First-principles data

We ran GGA-PBEsol on Eu(OH)2I (P21/m) and found that its energy to lift an f electron into the empty bands, in the Hubbard-I limit is 8.6 eV.
We ran GGA-PBEsol on orthorhombic BiGdLi (Pnma, #62) and found that its energy to lift an f electron into the empty bands, in the Hubbard-I limit is 8.1 eV.
When zircon-type EuAsO$_{4}$ is calculated with GGA-PBEsol, the energy to lift an f electron into the empty bands, in the Hubbard-I limit is 8.9 eV.
When Nd3HfSb5 (P63/mcm) is calculated with GGA-PBEsol, the energy to lift an f electron into the empty bands, in the Hubbard-I limit is 5.6 eV.